Simulation summary

## zirconium monophosphide (ZrP) (space group Fm$\bar{3}$m)
r2SCAN meta-GGA results
unit cell volume (Z = 4): 148.0 Å³

## MgZnO2 (space group Pmmn)
DFT (PBEsol) results
cell volume V (8 atoms): 76.37 Å³

## K$_2$Si$_2$O$_5$·3H$_2$O (space group R32)
r²SCAN+rVV10 results
cell volume V (hexagonal axes): 599.4 Å³
number of formula units Z: 3

## C$_2$Ga$_2$Nb$_3$Zr (space group P3m1)
r2SCAN meta-GGA results
unit-cell volume: 120.0 Å³
number of atoms in the cell: 8

## Cu$_2$F$_{11}$K$_7$ (space group I4/mmm)
r2SCAN meta-GGA results
cell volume V (40 atoms): 652.8 Å³
volume per atom: 16.32 Å³

## Co$_2$LiS$_4$ (space group Fd$\bar{3}$m)
r2SCAN meta-GGA results
cell volume: 875.8 Å³
number of formula units Z: 8

## NbO$_4$Ru (space group Pbcn)
r2SCAN meta-GGA results
unit cell volume (Z = 4): 264.0 Å³

## Ge$_8$HfSi$_7$ (space group F$\bar{4}$3m)
r2SCAN meta-GGA results
unit cell volume (64 atoms): 1429 Å³
volume per atom: 22.33 Å³

## 1T-zirconium(IV) sulfide
DFT-LDA results
unit-cell volume (Z = 1): 62.96 Å³
volume per atom: 20.99 Å³

## CoCuInNi (space group F$\bar{4}$3m)
RPBE results
unit cell volume: 225.7 Å³
number of formula units Z: 4

## NaCl-type scandium monoselenide
MACE-MPA-0 (machine-learned potential) results
volume of the conventional unit cell (8 atoms): 162.7 Å³

## tetragonal IrV
r2SCAN meta-GGA results
unit-cell volume: 27.43 Å³
number of formula units Z: 1